First-principles data

compound	space group	method	specific isochoric heat capacity cv at T = 298 K [J/(g K)]
MgCdZn2Se4	I-42m	r²SCAN+rVV10	0.323
AgInMg2Te4	I-42m, no. 121	r²SCAN+rVV10	0.244
BaCo2(PO4)2	P21/c	r²SCAN+U	0.503
LiCdBO3 (lithium cadmium borate)	P-6, no. 174	r2SCAN meta-GGA	0.560
avogadrite (potassium tetrafluoroborate)	-	r2SCAN meta-GGA	0.858
BaBi2Al4O12	I4/m	r2SCAN meta-GGA	0.397
alpha-germanium nitride	-	r2SCAN meta-GGA	0.417
Bi2MgO4	C2/m, no. 12	r2SCAN meta-GGA	0.285
Mn2O6Pd	C2/m, no. 12	r²SCAN+U+rVV10	0.494
Li2ZnI4 (lithium zinc iodide)	Pnma, no. 62	r²SCAN+rVV10	0.287
Mg2Sb2Sr	P-3m1, no. 164	r²SCAN+rVV10	0.312
BaLa2S4	Pnma	r²SCAN+rVV10	0.303
MgV4O10	Amm2	r²SCAN+U	0.689
CuSSe2SrY	Cmcm, no. 63	r2SCAN meta-GGA	0.332
BiLaO3	Pnma, no. 62	r2SCAN meta-GGA	0.274
O24P6Sn3W	R3, no. 146	r2SCAN meta-GGA	0.489